tricalcium uranate (Ca3UO6) (space group P21/c) by r2SCAN -> average frequency weighted by the Ca partial VDOS 215 cm-1, average frequency weighted by the U partial VDOS 168 cm-1, average frequency weighted by the O partial VDOS 369 cm-1
Sr2AgRuO6 (space group R3) by r2SCAN -> average frequency weighted by the Ag partial VDOS 143 cm-1, average frequency weighted by the Sr partial VDOS 121 cm-1, average frequency weighted by the Ru partial VDOS 228 cm-1, average frequency weighted by the O partial VDOS 349 cm-1
Lu5Y3O12 (space group I212121) by r2SCAN -> average frequency weighted by the Lu partial VDOS 142 cm-1, average frequency weighted by the Y partial VDOS 200 cm-1, average frequency weighted by the O partial VDOS 417 cm-1
Ca5CoO6 (space group C2/m) by r2SCAN+U -> average frequency weighted by the Ca partial VDOS 248 cm-1, average frequency weighted by the Co partial VDOS 143 cm-1, average frequency weighted by the O partial VDOS 352 cm-1
Zn2GaSbO6 (space group R3) by r2SCAN -> average frequency weighted by the Zn partial VDOS 180 cm-1, average frequency weighted by the Ga partial VDOS 223 cm-1, average frequency weighted by the Sb partial VDOS 243 cm-1, average frequency weighted by the O partial VDOS 460 cm-1
CaBi2S4 (space group Pnma) by r2SCAN+rVV10 -> average frequency weighted by the Ca partial VDOS 155 cm-1, average frequency weighted by the Bi partial VDOS 78 cm-1, average frequency weighted by the S partial VDOS 201 cm-1
YNiSi3 (space group Cmmm) by r2SCAN -> average frequency weighted by the Y partial VDOS 161 cm-1, average frequency weighted by the Ni partial VDOS 221 cm-1, average frequency weighted by the Si partial VDOS 291 cm-1
K3GaS3 (space group P21/c) by r2SCAN+rVV10 -> average frequency weighted by the K partial VDOS 111 cm-1, average frequency weighted by the Ga partial VDOS 184 cm-1, average frequency weighted by the S partial VDOS 206 cm-1
LaPdGe2 (space group Cmcm) by r2SCAN -> average frequency weighted by the La partial VDOS 99 cm-1, average frequency weighted by the Pd partial VDOS 131 cm-1, average frequency weighted by the Ge partial VDOS 149 cm-1
Mg2Te3O8 (space group C2/c) by r2SCAN -> average frequency weighted by the Mg partial VDOS 311 cm-1, average frequency weighted by the Te partial VDOS 184 cm-1, average frequency weighted by the O partial VDOS 437 cm-1
PbFCl-type calcium hydride chloride by r2SCAN -> average frequency weighted by the Ca partial VDOS 178 cm-1, average frequency weighted by the H partial VDOS 944 cm-1, average frequency weighted by the Cl partial VDOS 161 cm-1
Sr3YIrO6 (space group R-3c) by r2SCAN -> average frequency weighted by the Sr partial VDOS 144 cm-1, average frequency weighted by the Y partial VDOS 212 cm-1, average frequency weighted by the Ir partial VDOS 183 cm-1, average frequency weighted by the O partial VDOS 389 cm-1
double perovskite La2ZnRhO6 by r2SCAN -> DOS-weighted average phonon frequency ωav 294 cm-1, Debye temperature from the mean lattice vibrational frequency 565 K, maximum phonon gap 35 cm-1, phonon zero-point energy EZP 54.7 meV per atom, specific heat at constant volume at 298 K 0.380 J/(g K)
TiRhAs (space group Pnma) by r2SCAN -> DOS-weighted average phonon frequency ωav 191 cm-1, Debye temperature from the mean lattice vibrational frequency 367 K, maximum phonon gap 0 cm-1, phonon zero-point energy EZP 35.5 meV per atom, specific heat at constant volume at 298 K 0.307 J/(g K)
Ca2Bi (space group I4/mmm) by r2SCAN+rVV10 -> average frequency weighted by the Ca partial VDOS 147 cm-1, average frequency weighted by the Bi partial VDOS 68 cm-1
LiTcO4·3H2O (space group P63mc) by r2SCAN+rVV10 -> average frequency weighted by the Li partial VDOS 347 cm-1, average frequency weighted by the Tc partial VDOS 296 cm-1, average frequency weighted by the O partial VDOS 412 cm-1, average frequency weighted by the H partial VDOS 1681 cm-1
Ba2RhOF6 (space group Cc) by r2SCAN -> average frequency weighted by the Ba partial VDOS 101 cm-1, average frequency weighted by the Rh partial VDOS 262 cm-1, average frequency weighted by the O partial VDOS 452 cm-1, average frequency weighted by the F partial VDOS 268 cm-1
U4CoGa12 (space group Im-3m) by r2SCAN -> average frequency weighted by the U partial VDOS 109 cm-1, average frequency weighted by the Co partial VDOS 183 cm-1, average frequency weighted by the Ga partial VDOS 146 cm-1
SrAlSiH (space group P3m1) by r2SCAN -> average frequency weighted by the Sr partial VDOS 110 cm-1, average frequency weighted by the Al partial VDOS 284 cm-1, average frequency weighted by the Si partial VDOS 262 cm-1, average frequency weighted by the H partial VDOS 1005 cm-1
CuRuTeO6 (space group C2/c) by r2SCAN -> average frequency weighted by the Cu partial VDOS 139 cm-1, average frequency weighted by the Ru partial VDOS 243 cm-1, average frequency weighted by the Te partial VDOS 219 cm-1, average frequency weighted by the O partial VDOS 441 cm-1
Ti5GaSb2 (space group I4/mcm) by r2SCAN -> average frequency weighted by the Ti partial VDOS 213 cm-1, average frequency weighted by the Ga partial VDOS 185 cm-1, average frequency weighted by the Sb partial VDOS 144 cm-1
CoC2N4H2 (space group Pnnm) by r2SCAN -> average frequency weighted by the Co partial VDOS 185 cm-1, average frequency weighted by the C partial VDOS 843 cm-1, average frequency weighted by the N partial VDOS 586 cm-1, average frequency weighted by the H partial VDOS 1655 cm-1
TiMnIrSn (space group F-43m) by r2SCAN -> average frequency weighted by the Ti partial VDOS 204 cm-1, average frequency weighted by the Mn partial VDOS 163 cm-1, average frequency weighted by the Ir partial VDOS 94 cm-1, average frequency weighted by the Sn partial VDOS 149 cm-1
La7Rh3 (space group P63mc) by r2SCAN -> average frequency weighted by the La partial VDOS 77 cm-1, average frequency weighted by the Rh partial VDOS 72 cm-1